First-principles data

crystal; space group; method; remark; net magnetic moment μ [μ_B/atom]
TiAu3Zn2; P4/mmm; WC; -; 0.1
zinc vanadium oxide ZnV2O4; P1, No. 1; r2SCAN+U; -; 0.0
potassium iron fluoride KFeF6; R-3, No. 148; RS-DDH; -; 0.4
Gd2O2Se; P-3m1; r²SCAN; -; 0.0
cesium scandium protactinium sulfide CsSc2PaS4; P-6m2, No. 187; r²SCAN; the magnetic order is undecided; 0.0
Mn2SnTe4; Cmmm; DFT-LDA; not the ground state; 0.0
Ti6CoNi; I4/mmm; r²SCAN; -; 0.0
calcium molybdenum fluoride CaMoF5; C2/c, No. 15; r2SCAN+U; -; 0.4